Simulation summary

[DFT (r2SCAN)] AgZn2Ga (Imm2): CIELAB lightness L* = 91, a* = 2, b* (CIELAB color) = 0.00, C* (CIELAB color) = 2
[DFT (r2SCAN)] WCr2Ni9 (P4/mmm, no. 123): CIELAB lightness L* = 84, a* = 0.00, b* (CIELAB color) = -1, C* (CIELAB color) = 1
[r2SCAN+rVV10] CaLaTeSe (R3m): CIELAB lightness L* = 44, a* = 5, b* (CIELAB color) = -10, C* (CIELAB color) = 11
[DFT (r2SCAN)] Th2Fe17 (R-3m, no. 166): CIELAB lightness L* = 79, a* = 0.00, b* (CIELAB color) = 3, C* (CIELAB color) = 3
[DFT (r2SCAN)] LaMgNiAl (Cmc21): CIELAB lightness L* = 80, a* = -2, b* (CIELAB color) = 0.00, C* (CIELAB color) = 2
[DFT (r2SCAN)] LaMn4P12 (Im-3): CIELAB lightness L* = 74, a* = -3, b* (CIELAB color) = -2, C* (CIELAB color) = 4
[DFT (r2SCAN)] Ni6GeSb (P4/mmm, no. 123): CIELAB lightness L* = 84, a* = 0.00, b* (CIELAB color) = 10, C* (CIELAB color) = 10
[DFT (r2SCAN)] Pd3Au2Zn (Cmmm, no. 65): CIELAB lightness L* = 82, a* = 0.00, b* (CIELAB color) = 5, C* (CIELAB color) = 5
[DFT (r2SCAN)] LaMgRh2Si2 (P-3m1, no. 164): CIELAB lightness L* = 74, a* = -2, b* (CIELAB color) = 3, C* (CIELAB color) = 4
[DFT (r2SCAN)] Sc4AuGeO (Cmcm, no. 63): CIELAB lightness L* = 73, a* = 0.00, b* (CIELAB color) = 4, C* (CIELAB color) = 4
[DFT (r2SCAN)] La3Al3Sn2 (Cmcm, no. 63): CIELAB lightness L* = 75, a* = 0.00, b* (CIELAB color) = -1, C* (CIELAB color) = 1
[DFT (r2SCAN)] ZrCoCu (Cmcm): CIELAB lightness L* = 82, a* = -1, b* (CIELAB color) = 0.00, C* (CIELAB color) = 1